DFT results

OFR2 predicts that B8 AlP has a cell volume V of 63.92 Å³, a number of atoms in the cell of 4 and a volume per atom of 15.98 Å³.
vdW-DF2 gives orthorhombic GaAlB₂P₄ (Amm2) a unit-cell volume of 267.9 Å³ and a number of atoms in the cell of 16.
PBEsol gives tetragonal NaLiFe₂P₂ (P4mm) a unit cell volume of 88.37 Å³ and a number of atoms in the cell of 6.
PBEsol gives orthorhombic Ca₂ZnNi₂ (Immm) a cell volume of 184.3 Å³, a number of atoms in the cell of 10 and a volume per atom of 18.43 Å³.
r2SCAN gives monoclinic MgPt₂Si₂ (C2/m) a cell volume of 164.8 Å³, a number of atoms in the cell of 10 and a volume per atom of 16.48 Å³.
r2SCAN gives NaCl-type SnSe a volume of the conventional unit cell of 217.8 Å³ and a number of formula units Z of 4.
PET-MAD-S 1.6 (machine-learned potential) gives rhombohedral MgLuPd₄In₂ (R-3m) a unit cell volume (hexagonal axes, 24 atoms) of 422.2 Å³ and a volume per atom of 17.59 Å³.
HSE06 gives tetragonal TaGaP (P4/nmm) a volume of the unit cell of 94.59 Å³, a number of formula units Z of 2 and a volume per atom of 15.76 Å³.
PBEsol predicts that orthorhombic CdHg₂Zn₂Se₅ (Imm2) has a volume of the unit cell of 519.3 Å³, a number of formula units Z of 2 and a volume per atom of 25.96 Å³.
HSE06 predicts that orthorhombic SrAl₂O₄ (Pnma) has a unit-cell volume (28 atoms) of 282.8 Å³.
r2SCAN gives YSc6Hf2 (P-6m2) a cell volume V of 226.8 Å³ and a number of formula units Z of 1.
r2SCAN predicts that CaMgPd4Sn2 (R-3m) has a unit cell volume (hexagonal axes, Z = 3) of 440.2 Å³.
r2SCAN predicts that monoclinic Pd₈Ge₂P (C2/m) has a unit cell volume (Z = 2) of 326.9 Å³ and a volume per atom of 14.86 Å³.
r2SCAN-L gives Mg3HgS4 (P-43m) a conventional cell volume (8 atoms) of 185.8 Å³.
r2SCAN+D4 gives orthorhombic BiCl₂F (Pnma) a volume of the conventional unit cell (Z = 4) of 358.7 Å³.
r2SCAN gives tetragonal TiRu₂O₆ (P4₂/mnm) a unit-cell volume (18 atoms) of 190.1 Å³.